Calculated properties

Formula & Symmetry & Functional & Result \\
\hline
hexagonal Rb4K2SbAs & P-6m2, hexagonal & r²SCAN+rVV10 & conduction-band density-of-states effective mass 0.16 m₀; effective density of states in the conduction band at 300 K 1.6e+18 cm⁻³; energy difference between the first and second conduction bands 2.09 eV; hole eff. mass 3.0 m₀; m*_DOS,h 7.3 m₀; N_V (300 K) 5e+20 cm⁻³ \\
trigonal In2HfF6 & P-3m1, trigonal & r²SCAN+rVV10 & number of 2p electrons per fluorine atom in filled states 5.6; occupied F 2p band center relative to the valence band maximum -4.43 eV \\